Simulation summary

monolayer Mg(OH)2 stacked on monolayer BiClTe by r²SCAN+rVV10 => binding energy between the layers 11.8 meV/Å², vdW gap width 2.60 Å
monolayer BiITe stacked on monolayer PtSe2 by r²SCAN+rVV10 => binding energy between the layers 13.35 meV/Å², vdW gap width 3.518 Å, interface dipole potential step -0.11 eV
monolayer In2Se3-tet stacked on monolayer PtSe2 by r²SCAN+rVV10 => binding energy between the layers 13.1 meV/Å², vdW gap width 3.45 Å, interface dipole potential step -0.0560 eV
monolayer PtSTe stacked on monolayer PtTeS by r²SCAN+rVV10 (remark: unreliable, as it has next to no gap) => binding energy between the layers 17.1 meV/Å², vdW gap width 3.41 Å, interface dipole potential step -0.660 eV